First-principles data

Task: estimate the DFT-r2SCAN result for Mg₆SeS₅ in C2/m.
Answer: magnetic moment 0.00 μB per formula unit

Q: What does DFT-r2SCAN give for Mg2RhGa in F-43m?
A: The magnetic moment is 0.00 μB per formula unit.

Q: What does DFT-r2SCAN give for LuAgF₄ (lutetium silver fluoride) in P4/nbm?
A: The magnetic moment is 0.00 μB per formula unit.

Task: estimate the DFT-PBEsol result for Fe3Pd4Co in I4/mmm (remark: another spin order may be lower).
Answer: magnetic moment 12.06 μB per formula unit

Task: estimate the DFT-r2SCAN result for intermetallic BaCaHg₄ in P6/mmm.
Answer: magnetic moment 0.00 μB per formula unit

Task: estimate the DFT-r2SCAN result for TlAuS₂ (thallium gold sulfide) in P4/mbm.
Answer: magnetic moment 0.00 μB per formula unit

Task: estimate the r2SCAN+U result for NaPu₂F₇ (sodium plutonium fluoride) in R3̄m.
Answer: magnetic moment 0.00 μB per formula unit

Q: What does r2SCANh give for Ga₈Nb₇SbO₃₂ in Cm?
A: The magnetic moment is 0.00 μB per formula unit.